Computed values

When Be2Zn3SSe4 (I-4m2) is calculated with PET-MAD-S 1.6 (machine-learned potential), the unit cell volume (Z = 2) is 395.4 Å³ and the volume per atom is 19.77 Å³. When Co₃RhSb₈ (P1) is calculated with PET-OMat-S (machine-learned potential), the unit cell volume is 251.6 Å³ and the number of atoms in the cell is 12. When Ga₂PSb (P4/mmm) is calculated with PET-OMat-S (machine-learned potential), the unit cell volume (4 atoms) is 84.08 Å³. We ran DFT (PBEsol) on Cl₃Fr₂K (P3̄m1) and found that its cell volume V (Z = 2) is 465.7 Å³. We ran r2SCAN meta-GGA on AuLaO₂ (Pnnm) and found that its unit cell volume is 136.6 Å³ and its number of atoms in the cell is 8. We ran DFT (PBE) on InLa₂LuO₆ (R3) and found that its volume of the conventional unit cell (hexagonal axes) is 469.8 Å³, its number of formula units Z is 3 and its volume per atom is 15.66 Å³. We ran DFT (PBE) on AuHgI₃ (I4₁22) and found that its cell volume (Z = 8) is 6214 Å³. We ran r2SCAN meta-GGA on As₃RbZn₄ (P4/mmm) and found that its volume of the conventional unit cell (8 atoms) is 179.4 Å³. We ran HISS on Zr4C2TeSe (P-6m2) and found that its conventional cell volume is 136.0 Å³ and its number of formula units Z is 1. When BeHgS₂ (Pna2₁) is calculated with MACE-MPA-0 (machine-learned potential), the unit cell volume (Z = 4) is 312.8 Å³. We ran r2SCAN meta-GGA on MnRu₃V₂ (P4/mmm) (remark: not the ground state) and found that its unit cell volume is 81.51 Å³ and its number of atoms in the cell is 6. We ran DFT (PBEsol) on Hf₃N₅Zr₂ (C2/m) and found that its volume of the unit cell (20 atoms) is 230.4 Å³. When FSbYbZn (P4/nmm) is calculated with r2SCAN meta-GGA, the volume of the conventional unit cell (8 atoms) is 151.6 Å³. When Zn4Sb2O9 (P-3c1) is calculated with r2SCAN meta-GGA, the unit cell volume is 328.5 Å³ and the number of formula units Z is 2. We ran optB88-vdW on Si₆V₂W (C222) and found that its volume of the unit cell (Z = 2) is 238.8 Å³. When AlGaIn₂N₄ (Pm) is calculated with DFT (PBE), the conventional cell volume is 107.5 Å³ and the number of formula units Z is 1. When rocksalt SbY is calculated with r²SCAN+rVV10, the unit cell volume (8 atoms) is 236.4 Å³. When CuGa₂LaPd (P4/nmm) is calculated with r2SCAN meta-GGA, the unit cell volume (10 atoms) is 190.7 Å³. When Sr2Ga2Al2TeS7 (Cm) is calculated with WC, the unit-cell volume is 670.9 Å³, the number of atoms in the cell is 28 and the volume per atom is 23.96 Å³. We ran HSE06 hybrid DFT on AsLiSr (P6₃/mmc) and found that its unit cell volume (6 atoms) is 142.2 Å³ and its volume per atom is 23.69 Å³. When Cd2SnGeO6 (R3) is calculated with HSE06 hybrid DFT, the unit cell volume (hexagonal axes) is 363.9 Å³, the number of atoms in the cell is 30 and the volume per atom is 12.13 Å³. We ran r2SCAN meta-GGA on NiSiZr (Pnma) and found that its conventional cell volume (Z = 4) is 178.2 Å³ and its volume per atom is 14.85 Å³. When PbZnS2 (Pmn21) is calculated with DFT (PBEsol), the cell volume V is 191.2 Å³ and the number of formula units Z is 2. We ran r2SCAN meta-GGA on Cd₂HgTe₃ (I4/mmm) and found that its unit-cell volume is 339.5 Å³, its number of atoms in the cell is 12 and its volume per atom is 28.29 Å³. We ran PET-MAD-S 1.6 (machine-learned potential) on CdSnTe₂ (R3̄m) and found that its volume of the conventional unit cell (hexagonal axes) is 362.7 Å³ and its number of atoms in the cell is 12. When Co₄In₁₃ (C2/m) is calculated with r2SCAN meta-GGA, the volume of the unit cell (Z = 6) is 2137 Å³ and the volume per atom is 20.95 Å³. When GeSn₂ (R3̄m) is calculated with r2SCAN meta-GGA, the unit cell volume (hexagonal axes, Z = 3) is 220.5 Å³. We ran DFT (PBEsol) on C₂HfSc₃Sn₂ (P3m1) and found that its volume of the conventional unit cell (8 atoms) is 140.2 Å³. When hexagonal Lu₂O₃ is calculated with DFT (PBE), the unit-cell volume (Z = 1) is 63.41 Å³. When HfO₉V₃ (Cc) is calculated with r²SCAN+U, the unit-cell volume is 874.1 Å³, the number of atoms in the cell is 52 and the volume per atom is 16.81 Å³. We ran r²SCAN+rVV10 on zincblende AsGa and found that its volume of the unit cell is 180.0 Å³ and its number of atoms in the cell is 8. We ran SevenNet-l3i5 (machine-learned potential) on FeNb₃Ni (Fmmm) and found that its cell volume V (Z = 8) is 622.7 Å³ and its volume per atom is 15.57 Å³.